First-principles data

Within r²SCAN, the Ca-Rh-Cu compound Ca2RhCu3 [R-3m] is found to have a field gradient Vzz (Ca) of 0.99 ×10²¹ V/m², a field gradient's asymmetry (Ca) of 0.00, a quadrupole coupling size (Ca) of 0.973 MHz, a highest NQR line (Ca) of 0.208 MHz, a field gradient Vzz (Rh) of -11.4 ×10²¹ V/m² and a field gradient's asymmetry (Rh) of 0.00. GeS2 [I-42d] was studied in r2SCAN+rVV10, where its bulk modulus equals 21 GPa. As measured, GeS2 (amorphous) has a bulk modulus of 13.5 GPa. the sodium lithium manganese chloride NaLiMn2Cl6 [R3] was studied in r2SCAN+rVV10, where its net magnetic moment equals 1.00 μB per atom. Within r2SCAN+rVV10, half-Heusler LiMgSb [F-43m] is found to have a volume of 24.1 Å³ per atom. the Na-Ti-Bi compound NaTi3Bi5 [P6/mmm] was studied in r2SCAN+rVV10, where its reflectance (450 nm) equals 44 %, its reflectance (550 nm) equals 44 %, its reflectance (633 nm) equals 41 % and its reflectance (650 nm) equals 40 %. One lead and one palladium atom with their lattice sites swapped in Tb-Pd-Pb compound Tb2Pd2Pb [P4/mbm] (charge: 0) was studied in r²SCAN, where its energy to exchange two nearby atoms equals 1.34 eV. Within r²SCAN, the Ir-Pt compound IrPt3 [Pm-3m] is found to have a density of 21.42 g/cm³, a mean distance to the nearest neighbour of 2.772 Å, a lattice constant a of 3.921 Å and a mean distance from the Pt site to its 12 nearest neighbours of 2.772 Å. Within r²SCAN, the lanthanum palladium copper arsenide La2Pd3CuAs4 [P-4m2] is found to have an interband ε2 (3 eV) of 13 and an interband ε2 (5 eV) of 7.9.